r2SCAN predicts that hexagonal GaScO3 (P6_3cm, no. 185) has a mean Bader basin volume (Sc) of 8.3 Å³, a mean Bader basin volume (Ga) of 7.9 Å³ and a mean Bader basin volume (O) of 12.7 Å³.